Calculated properties

formula & symmetry & theory & result \\
\hline
SnGe$_6$C & #6 & MACE-MPA-0 (machine-learned potential) & unit cell volume (8 atoms) 171.1 Å³ \\
half-Heusler HoPtSb & - & r²SCAN & unit cell volume (Z = 4) 286.8 Å³ \\
PtTe2 & Pa-3 & GGA-PBEsol & volume of the conventional unit cell 292.6 Å³; number of atoms in the cell 12 \\
TaGaAs & #5 & GGA-PBEsol & volume of the conventional unit cell (18 atoms) 287.3 Å³ \\
Sn$_2$HfSiO$_8$ & #12 & r²SCAN & unit-cell volume 264.0 Å³; number of formula units Z 2 \\
PbCd$_5$Se$_4$Te$_2$ & #156 & PET-OMat-S (machine-learned potential) & volume of the conventional unit cell (12 atoms) 404.8 Å³ \\
LaRhAl$_4$Ge$_2$ & #123 & r²SCAN & conventional cell volume 149.7 Å³; number of formula units Z 1 \\
YCoNi & #74 & r²SCAN & unit cell volume (12 atoms) 184.1 Å³ \\
NiPdF4 & P-421m & r2SCAN+U & cell volume V (12 atoms) 150.6 Å³ \\
Sn$_2$Ge$_3$Si & #8 & r²SCAN & unit cell volume (12 atoms) 312.1 Å³ \\
Mg$_2$Zn$_3$Si & #166 & r²SCAN & volume of the unit cell (hexagonal axes) 293.6 Å³; number of atoms in the cell 18 \\
C$_9$H$_4$OF$_4$ & #1 & r2SCAN+rVV10 & cell volume V (Z = 1) 185.0 Å³; volume per atom 10.28 Å³ \\